Simulation summary

Cu6ZnSi (copper zinc silicide) (P-6m2, no. 187) was studied in r2SCAN, where its ε2^inter(3 eV) equals 10 and its ε2^inter(5 eV) equals 7.6. YNbCo4B4 (yttrium niobium cobalt boride) (P4/mmm, no. 123) was studied in r2SCAN, where its ε2^inter(0.5 eV) equals 41, its ε2^inter(0.75 eV) equals 35, its ε2^inter(1 eV) equals 30, its ε2^inter(1.25 eV) equals 23, its ε2^inter(1.5 eV) equals 22 and its ε2^inter(2 eV) equals 19. the Ce-Ru-In compound CeRuIn (C2/m, no. 12) was studied in r2SCAN, where its ε2^inter(3 eV) equals 16 and its ε2^inter(5 eV) equals 9.3. Within r2SCAN, the Nb-Ru-Au compound Nb3Ru2Au (P4/mmm, no. 123) is found to have an ε2^inter(3 eV) of 24 and an ε2^inter(5 eV) of 12. the Zn-Sn compound Zn11Sn (I41/amd, no. 141) was studied in r2SCAN, where its ε2^inter(0.5 eV) equals 164, its ε2^inter(0.75 eV) equals 151, its ε2^inter(1 eV) equals 110, its ε2^inter(1.25 eV) equals 93, its ε2^inter(1.5 eV) equals 74 and its ε2^inter(2 eV) equals 35. Hf7B6C3 (Cmmm, no. 65) was studied in r2SCAN, where its ε2^inter(0.5 eV) equals 24, its ε2^inter(0.75 eV) equals 21, its ε2^inter(1 eV) equals 22, its ε2^inter(1.25 eV) equals 22, its ε2^inter(1.5 eV) equals 22 and its ε2^inter(2 eV) equals 20. Within r2SCAN, Zr2Se (zirconium selenide) (P63/mmc, no. 194) is found to have an ε2^inter(3 eV) of 12 and an ε2^inter(5 eV) of 9.5. the Mg-Rh-Bi compound Mg8Rh2Bi3 (Cmmm, no. 65) was studied in r2SCAN, where its ε2^inter(3 eV) equals 13 and its ε2^inter(5 eV) equals 6.7. ScRhPtCu (F-43m) was studied in r2SCAN, where its ε2^inter(3 eV) equals 13 and its ε2^inter(5 eV) equals 10. Within r2SCAN, the Ca-Ag-Au-Zn compound Ca2AgAu2Zn (Ibam, no. 72) is found to have an ε2^inter(3 eV) of 5.0 and an ε2^inter(5 eV) of 4.8. Within r2SCAN, the Ta-V-Mn compound TaV3Mn4 (Pmmm, no. 47) is found to have an ε2^inter(0.5 eV) of 49, an ε2^inter(0.75 eV) of 32, an ε2^inter(1 eV) of 27, an ε2^inter(1.25 eV) of 21, an ε2^inter(1.5 eV) of 19 and an ε2^inter(2 eV) of 19. SrPtZnSi2 (strontium platinum zinc silicide) (I-4m2, no. 119) was studied in r2SCAN, where its ε2^inter(3 eV) equals 16 and its ε2^inter(5 eV) equals 6.4. Within r2SCAN, Y2Co2Al (Immm) is found to have an ε2^inter(3 eV) of 12 and an ε2^inter(5 eV) of 6.1. TbCoSi2 (Cmcm) was studied in r2SCAN, where its ε2^inter(3 eV) equals 12 and its ε2^inter(5 eV) equals 9.7. Within r2SCAN, the Y-Sc-Rh compound YScRh (Pnma, no. 62) is found to have an ε2^inter(3 eV) of 15 and an ε2^inter(5 eV) of 7.0. Within r2SCAN, Ca3Mg2Au3 (P63/mcm) is found to have an ε2^inter(3 eV) of 3.3 and an ε2^inter(5 eV) of 4.4.